Simulation summary

monoclinic TlYP2Se6 in P21 by r²SCAN+rVV10 => energy spacing of the two uppermost valence bands 0.09 eV
monoclinic NaLi2PaS4 in P2/m by r²SCAN => energy spacing of the two uppermost valence bands 0.17 eV
AgScSnTe3 in P21/m by r²SCAN+rVV10 => energy spacing of the two uppermost valence bands 0.16 eV
monoclinic C6H2Br2ClF in P21/c by r²SCAN+rVV10 => energy spacing of the two uppermost valence bands 0.00 eV
monoclinic SnCl4·3H2O in P21/c by r²SCAN+rVV10 => energy spacing of the two uppermost valence bands 0.00 eV
K3Ca2PaS6 in C2/m by r²SCAN+rVV10 => energy spacing of the two uppermost valence bands 0.05 eV
ethylene glycol (C2H6O2) by r²SCAN+rVV10 => energy spacing of the two uppermost valence bands 0.00 eV
orthorhombic Sr5Sn2As6 in Pbam by r²SCAN+rVV10 => energy spacing of the two uppermost valence bands 0.00 eV
orthorhombic LiCaLaS3 in Pnma by r²SCAN => energy spacing of the two uppermost valence bands 0.01 eV
monoclinic PHSF2 in P21/c by r²SCAN+rVV10 => energy spacing of the two uppermost valence bands 0.00 eV
Fr2ScBr5 in P4/mmm by r²SCAN+rVV10 => energy spacing of the two uppermost valence bands 0.16 eV
monoclinic Cs2Ca2US6 in C2/m by r²SCAN+rVV10 => energy spacing of the two uppermost valence bands 0.17 eV